Within r²SCAN, hexagonal ScPtGe (P63mc) is found to have an imaginary dielectric function ε_2 (interband only) at 3 eV of 14 and an imaginary dielectric function ε_2 (interband only) at 5 eV of 9.7.
hexagonal HoPtSn (P-62m) was studied in r²SCAN, where its imaginary dielectric function ε_2 (interband only) at 0.5 eV equals 8.3, its imaginary dielectric function ε_2 (interband only) at 0.75 eV equals 6.6, its imaginary dielectric function ε_2 (interband only) at 1 eV equals 14, its imaginary dielectric function ε_2 (interband only) at 1.25 eV equals 23, its imaginary dielectric function ε_2 (interband only) at 1.5 eV equals 29 and its imaginary dielectric function ε_2 (interband only) at 2 eV equals 21.
Within r²SCAN, hexagonal Na3N (P6/mmm) is found to have an imaginary dielectric function ε_2 (interband only) at 0.5 eV of 6.2, an imaginary dielectric function ε_2 (interband only) at 0.75 eV of 5.8, an imaginary dielectric function ε_2 (interband only) at 1 eV of 5.5, an imaginary dielectric function ε_2 (interband only) at 1.25 eV of 5.1, an imaginary dielectric function ε_2 (interband only) at 1.5 eV of 4.8 and an imaginary dielectric function ε_2 (interband only) at 2 eV of 4.3.
Within r²SCAN, hexagonal HfTaCAs (P-6m2) is found to have an imaginary dielectric function ε_2 (interband only) at 3 eV of 14 and an imaginary dielectric function ε_2 (interband only) at 5 eV of 9.8.